First-principles data

formula; space group; functional; result
BiScH₂ClI₃; P3m1; r2SCAN+D3(BJ); unit cell volume (16 atoms) 386.5 Å³
MnMo₂Hf; P4mm; r2SCAN; "volume of the unit cell (8 atoms) 133.8 Å³; volume per atom 16.72 Å³"
ε-cobalt monosilicide; -; PBE; cell volume (Z = 4) 86.82 Å³
Re₂ZrSc₄C₇; Cmmm; r2SCAN+rVV10; "conventional cell volume 340.5 Å³; number of formula units Z 2"